Calculated properties

Compound & Space group & System & Theory & Isomer shift against Ir metal (Ir) [mm/s] \\
\hline
Cu$_2$Ir & C2/m & 193Ir Mössbauer resonance & r2SCAN & 0.45 \\